Calculations on cubic ordered Mg₀.₅Zn₀.₅ (space group #221) with DFT (r2SCAN) yield an absorption of a small sphere in water (400 to 700 nm) of 8.2 μm²/μm³ and an absorption of a small sphere in water (700 to 1350 nm) of 0.80 μm²/μm³.

Calculations on orthorhombic Ca₂Ga₃ (space group #43) with DFT (r2SCAN) yield an absorption of a small sphere in water (400 to 700 nm) of 17 μm²/μm³ and an absorption of a small sphere in water (700 to 1350 nm) of 4.4 μm²/μm³.

Calculations on cubic CuFe₄Nb (space group #216) with DFT (r2SCAN) yield an absorption of a small sphere in water (400 to 700 nm) of 12 μm²/μm³ and an absorption of a small sphere in water (700 to 1350 nm) of 3.7 μm²/μm³.

With DFT (r2SCAN), we obtain for tetragonal BRh₂RuY (space group #123) an absorption of a small sphere in water (400 to 700 nm) of 9.9 μm²/μm³ and an absorption of a small sphere in water (700 to 1350 nm) of 6.4 μm²/μm³.

With r²SCAN+rVV10, we obtain for tetragonal HgSb₂ (space group #141) an absorption of a small sphere in water (400 to 700 nm) of 7.7 μm²/μm³ and an absorption of a small sphere in water (700 to 1350 nm) of 2.1 μm²/μm³.

With DFT (r2SCAN), we obtain for orthorhombic BaPt₁₀Y (space group #47) an absorption of a small sphere in water (400 to 700 nm) of 15 μm²/μm³ and an absorption of a small sphere in water (700 to 1350 nm) of 4.1 μm²/μm³.

Calculations on CaIn2Sb (space group I-4m2) with r²SCAN+rVV10 yield an absorption of a small sphere in water (400 to 700 nm) of 12 μm²/μm³ and an absorption of a small sphere in water (700 to 1350 nm) of 3.7 μm²/μm³.

With DFT (r2SCAN), we obtain for hexagonal GeTaV (space group #189) an absorption of a small sphere in water (400 to 700 nm) of 11 μm²/μm³ and an absorption of a small sphere in water (700 to 1350 nm) of 3.1 μm²/μm³.

With DFT (r2SCAN), we obtain for hexagonal CrGa₃Sc₂ (space group #194) an absorption of a small sphere in water (400 to 700 nm) of 14 μm²/μm³ and an absorption of a small sphere in water (700 to 1350 nm) of 4.1 μm²/μm³.

With DFT (r2SCAN), we obtain for Zr4Bi2AsP (space group P-3m1) an absorption of a small sphere in water (400 to 700 nm) of 12 μm²/μm³ and an absorption of a small sphere in water (700 to 1350 nm) of 5.7 μm²/μm³.

With DFT (r2SCAN), we obtain for monoclinic C₅Hf₆ (space group #12) an absorption of a small sphere in water (400 to 700 nm) of 14 μm²/μm³ and an absorption of a small sphere in water (700 to 1350 nm) of 7.3 μm²/μm³.

With DFT (r2SCAN), we obtain for monoclinic AlAu₆Zr₂ (space group #12) an absorption of a small sphere in water (400 to 700 nm) of 13 μm²/μm³ and an absorption of a small sphere in water (700 to 1350 nm) of 4.9 μm²/μm³.

Calculations on tetragonal Ga₅InZn (space group #123) with DFT (r2SCAN) yield an absorption of a small sphere in water (400 to 700 nm) of 3.3 μm²/μm³ and an absorption of a small sphere in water (700 to 1350 nm) of 1.1 μm²/μm³.

With DFT (r2SCAN), we obtain for orthorhombic Si₃Y₂Zn₂ (space group #63) an absorption of a small sphere in water (400 to 700 nm) of 13 μm²/μm³ and an absorption of a small sphere in water (700 to 1350 nm) of 4.4 μm²/μm³.

Calculations on tetragonal Al₂Ga₂Sn (space group #127) with DFT (r2SCAN) yield an absorption of a small sphere in water (400 to 700 nm) of 2.3 μm²/μm³ and an absorption of a small sphere in water (700 to 1350 nm) of 0.57 μm²/μm³.

Calculations on orthorhombic CuGa₄Mg₂Ni (space group #38) with DFT (r2SCAN) yield an absorption of a small sphere in water (400 to 700 nm) of 11 μm²/μm³ and an absorption of a small sphere in water (700 to 1350 nm) of 4.8 μm²/μm³.